DFT results

We ran PBEsol on LaPtGa3 [Fmm2] and found that its lattice parameter a is 6.119 Å, its length of lattice vector b is 6.131 Å, its cell parameter along the c axis is 10.45 Å, its ρ is 9.202 g cm⁻³, its average nearest-neighbor distance ⟨dNN⟩ is 2.618 Å and its average nearest-neighbor distance around Pt (CN = 5) is 2.484 Å.